| Crystal | Space group | System | Theory | Remark | Result |
|---|---|---|---|---|---|
| Ru$_{2}$MoV$_{5}$ | #139 | - | DFT (r2SCAN) | - | unscreened free-electron (Drude) plasma energy 5.33 eV; minimum unscreened plasma energy over polarizations 5.27 eV; lowest plasmon frequency 10.89 eV; localized surface plasmon resonance quality factor −ε$_{1}$/ε$_{2}$ at 633 nm 0.05; solar-weighted absorptance of an optically thick sample 35 %; VLT (10 nm film) 13 % |
| MgBeGe2P4 | I-4 | -1% biaxial strain in the (110) plane | hybrid DFT (HSE06) | - | lowest ω$_{opt}$(Γ) (< 0 if imaginary) 122.6 1/cm |
| LiTl2PdF6 | I4/mmm | - | DFT (r2SCAN) | - | calculated lowest direct bandgap 1.07 eV; calculated band gap including spin-orbit coupling 1.03 eV |
| C$_{24}$H$_{48}$N$_{2}$O$_{2}$ | #2 | - | r²SCAN+rVV10 | - | electric field gradient V$_{zz}$ at O 28.4 ×10²¹ V/m²; EFG asymmetry (O) 0.70; modulus of the oxygen nuclear quadrupole coupling e²Qq/h 17.6 MHz; position of the highest-frequency peak in the oxygen NQR spectrum 4.89 MHz; electric field gradient V$_{zz}$ at N -8.94 ×10²¹ V/m²; EFG asymmetry (N) 0.24 |
| brannerite-type magnesium metavanadate | #12 | - | DFT (r2SCAN) | - | calculated derivative of the band gap with respect to ln V 1.82 eV; calculated V(∂E$_{g}$^dir/∂V) 2.14 eV; inverse volume compressibility 32.7 GPa |
| La3Au2In4 | C2/m | - | DFT (r2SCAN) | - | DOS at E$_{F}$ 0.59 per eV per atom |
| Ni$_{2}$Si$_{3}$ | #194 | - | DFT (r2SCAN) | metallic, and in good metals electrons carry most of the heat | electron thermal conductivity k$_{e}$ at 300 K (WF law) 74 W m⁻¹ K⁻¹; bulk modulus divided by modulus of rigidity 2.43; P-wave velocity V$_{P}$ 7.15 km s⁻¹; transverse wave speed c$_{T}$ 3.69 km s⁻¹; average speed of sound 4.13 km s⁻¹; θ$_{Debye}$ 525 K; κ$_{ph}$,min 1.5 W m⁻¹ K⁻¹ |
| AuNaC$_{2}$(110) slab | #123 | 5.3 Å film | DFT-LDA | - | γ$_{surf}$ 0.25 J/m^2 |
| Ac2NiSnO6 | P21/c | - | hybrid DFT (HSE06) | - | largest sphere-integrated Ni moment magnitude 1.72 μB |
| H as an interstitial at the interface of NiSi(212) on Si(001) | - | 1.69×10¹⁴ per cm² | DFT (r2SCAN) | a nearly equal site gives another shift; an idealized interface; this method failed its lab check | n-type Schottky barrier Φ$_{Bn}$ 0.60 eV; barrier height for hole injection from the contact 0.18 eV |
| InRh$_{2}$U$_{2}$ | #127 | - | DFT (r2SCAN) | - | maximum spin moment within an atomic sphere 1.94 μB; relative energy of the lowest-lying non-altermagnetic spin structure (lowest altermagnet taken as zero) -31 meV per magnetic atom |
| IrCo$_{7}$ | #225 | - | DFT (r2SCAN) | - | interband imaginary permittivity ε″ at 3 eV 17; interband imaginary permittivity ε″ at 5 eV 5.2 |
| ZnBaAsF | #129 | - | GW (G₀W₀@PBE) | - | calculated E$_{g}$ (direct) 0.901 eV |
| tantalum(V) oxide | #12 | - | r²SCAN and r²SCAN+rVV10 | - | largest ω$_{LO}$ among the polar modes 1016 1/cm |
| hexagonal MnSb(10$\bar{1}$0) deposited on cubic NaBr(100), fit 2 | - | - | r²SCAN+rVV10 | this method failed a lab check: work of separation | work of separation 0.168 J/m^2 |
| C$_{16}$H$_{32}$CoN$_{6}$O$_{14}$ | #2 | - | r²SCAN+rVV10 | - | E(VB) − E(VB−1) in the spin channel of the valence-band maximum 0.15 eV; E$_{VBM}$ − E$_{VBM}$(opposite spin) 0.46 eV |
| potassium tetrafluoropalladate(II) | #12 | - | DFT (r2SCAN) | - | B$_{0}$ 31 GPa |
| NaCaYS$_{3}$O$_{12}$ | #161 | - | DFT (r2SCAN) | - | hull distance 36 meV/atom; E$_{coh}$ per atom 5.05 eV per atom; ρ 2.63 g/cm³ |
| AlCdSbSe | #160 | hole transport | HSE06 with spin–orbit coupling | - | Seebeck coefficient (1e+18 cm⁻³ doping, 300 K) 360 uV/K; Seebeck coefficient (1e+19 cm⁻³ doping, 300 K) 178 uV/K; Seebeck coefficient (1e+20 cm⁻³ doping, 300 K) 68 uV/K; Seebeck coefficient (1e+21 cm⁻³ doping, 300 K) 26 uV/K |
| Bi2MgMnO6 | P21/c | - | r²SCAN+U | - | cell volume per atom 11.7 Å³ per atom |
| CdScPrH$_{7}$ | #12 | no spin | r²SCAN+rVV10 | - | ρ 5.05 g/cm³; electronic density of states at the Fermi level N(E$_{F}$) 0.035 per eV per atom |
| Ir$_{7}$Ni$_{4}$Co | #65 | - | BEEF-vdW | doubtful: it includes the strain energy of another functional's geometry | formation energy per atom 0.06 eV per atom |
| GaPdYMg | #216 | - | DFT (PBEsol) | - | lowest ω$_{opt}$(Γ) (< 0 if imaginary) 84.09 1/cm; electronic mean free path ℓ at 300 K 3.983 nm |
| Sn$_{2}$Au$_{7}$Cs$_{4}$ | #166 | - | DFT (r2SCAN) | - | G 13.7 GPa; Young's modulus 36.7 GPa; Poisson's ratio σ 0.34; ρ 8.69 g/cm³; inverse volume compressibility 38.9 GPa; universal anisotropy index A^U 0.79 |